Simulation summary

Q: What does r²SCAN give for LaNiPtGa2 (P4/nmm)?
A: The volume of the conventional unit cell (10 atoms) is 185.3 Å³.